First-principles data

Bi1 Sb1 Se2 Te1, two-dimensional structure, parallel-stacked bilayer, Se on top of Se; r2SCAN+D3(BJ); interlayer binding energy Eb of the two sheets: 0.183 J/m^2
Ga1 Te1, two-dimensional structure, two monolayers stacked with a 180° twist, tellurium above tellurium; PBE+D3(BJ); interlayer binding energy Eb of the two sheets: 0.188 J/m^2
In2 S1 Se1, two-dimensional structure, bilayer, 180° twist, Se on top of S; PBE+D3(BJ); interlayer binding energy Eb of the two sheets: 0.183 J/m^2
Bi1 S4 Sb1 Sn1, two-dimensional structure, double layer, interlayer rotation 180°, S over a subsurface S site; DFT (LDA); interlayer binding energy Eb of the two sheets: 0.287 J/m^2
Mo1 Se1 Te1, two-dimensional structure, bilayer, 180° twist, Te on top of Mo; rev-vdW-DF2; interlayer binding energy Eb of the two sheets: 0.351 J/m^2
In1 Se1, two-dimensional structure, two stacked monolayers, same orientation, selenium over hollow sites; optB86b-vdW; interlayer binding energy Eb of the two sheets: 0.298 J/m^2
Ga2SeS, sheet, two layers, parallel, S over Ga; MACE-MPA-0+D3(BJ) (machine-learned potential); interlayer binding energy Eb of the two sheets: 0.284 J/m^2
Se1 Te1 W1, two-dimensional structure, two stacked monolayers, same orientation, selenium over hollow sites; rVV10; interlayer binding energy Eb of the two sheets: 0.431 J/m^2